SrGeO3 (P212121)
functional: r2SCAN meta-GGA
one-dimensional rms displacement of Sr atoms at 0 K: 0.043 angstrom
one-dimensional rms displacement of Ge atoms at 0 K: 0.038 angstrom
one-dimensional rms displacement of O atoms at 0 K: 0.061 angstrom

CaBiGaB2O7 (Cmm2)
functional: r2SCAN meta-GGA
one-dimensional rms displacement of Ca atoms at 0 K: 0.047 angstrom
one-dimensional rms displacement of Bi atoms at 0 K: 0.032 angstrom
one-dimensional rms displacement of Ga atoms at 0 K: 0.035 angstrom
one-dimensional rms displacement of B atoms at 0 K: 0.051 angstrom
one-dimensional rms displacement of O atoms at 0 K: 0.055 angstrom

BeB2C2 (Pmmn)
functional: r2SCAN meta-GGA
one-dimensional rms displacement of Be atoms at 0 K: 0.064 angstrom
one-dimensional rms displacement of B atoms at 0 K: 0.050 angstrom
one-dimensional rms displacement of C atoms at 0 K: 0.049 angstrom

Cs3OCl (Pnma)
functional: r2SCAN+rVV10
one-dimensional rms displacement of Cs atoms at 0 K: 0.050 angstrom
one-dimensional rms displacement of O atoms at 0 K: 0.080 angstrom
one-dimensional rms displacement of Cl atoms at 0 K: 0.071 angstrom

Y2O3 (R-3c)
functional: r2SCAN meta-GGA
one-dimensional rms displacement of Y atoms at 0 K: 0.035 angstrom
one-dimensional rms displacement of O atoms at 0 K: 0.056 angstrom

CrAlMgO4 spinel (Imma)
functional: r2SCAN+U
one-dimensional rms displacement of Mg atoms at 0 K: 0.047 angstrom
one-dimensional rms displacement of Al atoms at 0 K: 0.042 angstrom
one-dimensional rms displacement of Cr atoms at 0 K: 0.035 angstrom
one-dimensional rms displacement of O atoms at 0 K: 0.049 angstrom

CdCl2-type CdBr2 (R-3m)
functional: r2SCAN+rVV10
one-dimensional rms displacement of Cd atoms at 0 K: 0.047 angstrom
one-dimensional rms displacement of Br atoms at 0 K: 0.050 angstrom

IrMnS3 (R-3)
functional: r2SCAN meta-GGA
one-dimensional rms displacement of Mn atoms at 0 K: 0.046 angstrom
one-dimensional rms displacement of Ir atoms at 0 K: 0.029 angstrom
one-dimensional rms displacement of S atoms at 0 K: 0.047 angstrom

NbTaLi2O6 (R3)
functional: r2SCAN meta-GGA
one-dimensional rms displacement of Li atoms at 0 K: 0.089 angstrom
one-dimensional rms displacement of Ta atoms at 0 K: 0.028 angstrom
one-dimensional rms displacement of Nb atoms at 0 K: 0.032 angstrom
one-dimensional rms displacement of O atoms at 0 K: 0.055 angstrom

red ZnP2
functional: r2SCAN meta-GGA
one-dimensional rms displacement of Zn atoms at 0 K: 0.045 angstrom
one-dimensional rms displacement of P atoms at 0 K: 0.047 angstrom

Sn2MgO3 (Pnma)
functional: r2SCAN meta-GGA
one-dimensional rms displacement of Mg atoms at 0 K: 0.053 angstrom
one-dimensional rms displacement of Sn atoms at 0 K: 0.037 angstrom
one-dimensional rms displacement of O atoms at 0 K: 0.058 angstrom

Cs2TiI6O18 (R-3)
functional: r2SCAN meta-GGA
one-dimensional rms displacement of Cs atoms at 0 K: 0.045 angstrom
one-dimensional rms displacement of Ti atoms at 0 K: 0.043 angstrom
one-dimensional rms displacement of I atoms at 0 K: 0.038 angstrom
one-dimensional rms displacement of O atoms at 0 K: 0.069 angstrom